First-principles data

Formula & Symmetry & System & Method & Remark & Result \\
\hline
AuCl (gold(I) chloride) & I41/amd, tetragonal & conduction electrons & r2SCAN+SOC & - & peak thermoelectric power factor per relaxation time at room temperature 2.7 ×10¹⁰ W/(m K² s); peak thermoelectric power factor per relaxation time at 600 K 13 ×10¹⁰ W/(m K² s); peak thermoelectric power factor per relaxation time at 900 K 27 ×10¹⁰ W/(m K² s) \\
Cu2MoTe4 & I-42m, tetragonal & conduction electrons & r2SCAN+SOC & The undoped crystal's own electrons and holes change the coefficient by 10 μV/K or more up to 10¹⁹ per cm³ at 600 K and up to 10²⁰ at 900 K, and the second set's often at heavier doping and lower temperature too. Those values, of which some even have their sign reversed, hang on the gap, and on giving electrons and holes the same relaxation time. r2SCAN usually makes a gap too narrow. HSE06 gives these bands a gap of 0.71 eV & peak thermoelectric power factor per relaxation time at room temperature 11 ×10¹⁰ W/(m K² s); peak thermoelectric power factor per relaxation time at 600 K 32 ×10¹⁰ W/(m K² s); peak thermoelectric power factor per relaxation time at 900 K 44 ×10¹⁰ W/(m K² s) \\
wolframite-type gallium tantalate & - & conduction electrons & HSE06+SOC & - & peak thermoelectric power factor per relaxation time at room temperature 14 ×10¹⁰ W/(m K² s); peak thermoelectric power factor per relaxation time at 600 K 37 ×10¹⁰ W/(m K² s); peak thermoelectric power factor per relaxation time at 900 K 57 ×10¹⁰ W/(m K² s) \\
SrGe2 & P-3m1 & electrons & HSE06+SOC & - & peak thermoelectric power factor per relaxation time at room temperature 6.0 ×10¹⁰ W/(m K² s); peak thermoelectric power factor per relaxation time at 600 K 28 ×10¹⁰ W/(m K² s); peak thermoelectric power factor per relaxation time at 900 K 61 ×10¹⁰ W/(m K² s) \\
K2P3 & Fmmm & electrons & r2SCAN+SOC & The undoped crystal's own electrons and holes change the coefficient by 10 μV/K or more up to 10¹⁸ per cm³ at 900 K, and the second set's often at heavier doping and lower temperature too. Those values hang on the gap, and on giving electrons and holes the same relaxation time. r2SCAN usually makes a gap too narrow. HSE06 gives these bands a gap of 1.28 eV & peak thermoelectric power factor per relaxation time at room temperature 5.9 ×10¹⁰ W/(m K² s); peak thermoelectric power factor per relaxation time at 600 K 18 ×10¹⁰ W/(m K² s); peak thermoelectric power factor per relaxation time at 900 K 34 ×10¹⁰ W/(m K² s) \\
RhSb2 (rhodium diantimonide) & P21/c, monoclinic & conduction electrons & r2SCAN+SOC & The undoped crystal's own electrons and holes change the coefficient by 10 μV/K or more up to 10¹⁹ per cm³ at 300 K, up to 10²⁰ at 600 K and up to 10²⁰ at 900 K, and the second set's often at heavier doping and lower temperature too. Those values hang on the gap, and on giving electrons and holes the same relaxation time. HSE06 gives these bands a gap of 0.14 eV & peak thermoelectric power factor per relaxation time at room temperature 30 ×10¹⁰ W/(m K² s); peak thermoelectric power factor per relaxation time at 600 K 74 ×10¹⁰ W/(m K² s); peak thermoelectric power factor per relaxation time at 900 K 100 ×10¹⁰ W/(m K² s) \\
AgZnAsO4 & I-4, tetragonal & mobile holes (h⁺) & r2SCAN+SOC & - & peak thermoelectric power factor per relaxation time at room temperature 27 ×10¹⁰ W/(m K² s); peak thermoelectric power factor per relaxation time at 600 K 42 ×10¹⁰ W/(m K² s); peak thermoelectric power factor per relaxation time at 900 K 43 ×10¹⁰ W/(m K² s) \\
ErBi2O4Cl & P4/mmm & holes & DFT-HSE06 & - & peak thermoelectric power factor per relaxation time at room temperature 10 ×10¹⁰ W/(m K² s); peak thermoelectric power factor per relaxation time at 600 K 32 ×10¹⁰ W/(m K² s); peak thermoelectric power factor per relaxation time at 900 K 50 ×10¹⁰ W/(m K² s) \\
DySBr & Pmmn & electrons & DFT-HSE06 & - & peak thermoelectric power factor per relaxation time at room temperature 21 ×10¹⁰ W/(m K² s); peak thermoelectric power factor per relaxation time at 600 K 57 ×10¹⁰ W/(m K² s); peak thermoelectric power factor per relaxation time at 900 K 88 ×10¹⁰ W/(m K² s) \\
Ba2SrO3 & Fddd, orthorhombic & conduction electrons & r2SCAN+SOC & - & peak thermoelectric power factor per relaxation time at room temperature 11 ×10¹⁰ W/(m K² s); peak thermoelectric power factor per relaxation time at 600 K 29 ×10¹⁰ W/(m K² s); peak thermoelectric power factor per relaxation time at 900 K 47 ×10¹⁰ W/(m K² s) \\
CaSn4Se5 & Immm, orthorhombic & conduction electrons & HSE06+SOC & - & max. power factor/τ (Seebeck magnitude ≥ 100 μV/K, T = 600 K) 20 ×10¹⁰ W/(m K² s); max. power factor/τ (Seebeck magnitude ≥ 100 μV/K, T = 900 K) 39 ×10¹⁰ W/(m K² s) \\
CdGa2SnAs4 & I-42m, tetragonal & conduction electrons & r2SCAN+SOC & The undoped crystal's own electrons and holes change the coefficient by 10 μV/K or more up to 10¹⁸ per cm³ at 600 K and up to 10¹⁸ at 900 K, and the second set's often at heavier doping and lower temperature too. Those values hang on the gap, and on giving electrons and holes the same relaxation time. r2SCAN usually makes a gap too narrow. HSE06 gives these bands a gap of 0.57 eV & max. power factor/τ (Seebeck magnitude ≥ 100 μV/K, T = 600 K) 1.7 ×10¹⁰ W/(m K² s); max. power factor/τ (Seebeck magnitude ≥ 100 μV/K, T = 900 K) 4.7 ×10¹⁰ W/(m K² s) \\
Sc(NH3)Br3 & P-1, triclinic & conduction electrons & HSE06+SOC & - & peak thermoelectric power factor per relaxation time at room temperature 6.8 ×10¹⁰ W/(m K² s); peak thermoelectric power factor per relaxation time at 600 K 6.4 ×10¹⁰ W/(m K² s) \\
Tl3VSe4 & I-43m, cubic & conduction electrons & r2SCAN+SOC & - & peak thermoelectric power factor per relaxation time at room temperature 25 ×10¹⁰ W/(m K² s); peak thermoelectric power factor per relaxation time at 600 K 38 ×10¹⁰ W/(m K² s); peak thermoelectric power factor per relaxation time at 900 K 43 ×10¹⁰ W/(m K² s) \\
AgGaTe2 & I-42d & electrons & r2SCAN+SOC & The undoped crystal's own electrons and holes change the coefficient by 10 μV/K or more up to 10¹⁸ per cm³ at 900 K, and the second set's often at heavier doping and lower temperature too. Those values hang on the gap, and on giving electrons and holes the same relaxation time. r2SCAN usually makes a gap too narrow. HSE06 gives these bands a gap of 1.05 eV & peak thermoelectric power factor per relaxation time at room temperature 1.1 ×10¹⁰ W/(m K² s); peak thermoelectric power factor per relaxation time at 600 K 9.3 ×10¹⁰ W/(m K² s); peak thermoelectric power factor per relaxation time at 900 K 26 ×10¹⁰ W/(m K² s) \\
CuGa3As2Se2 & P-4m2, tetragonal & conduction electrons & r2SCAN+SOC & The undoped crystal's own electrons and holes change the coefficient by 10 μV/K or more up to 10¹⁸ per cm³ at 600 K and up to 10¹⁹ at 900 K, and the second set's often at heavier doping and lower temperature too. Those values hang on the gap, and on giving electrons and holes the same relaxation time. r2SCAN usually makes a gap too narrow. HSE06 gives these bands a gap of 0.91 eV & max. power factor/τ (Seebeck magnitude ≥ 100 μV/K, T = 300 K) 0.81 ×10¹⁰ W/(m K² s); max. power factor/τ (Seebeck magnitude ≥ 100 μV/K, T = 600 K) 3.5 ×10¹⁰ W/(m K² s) \\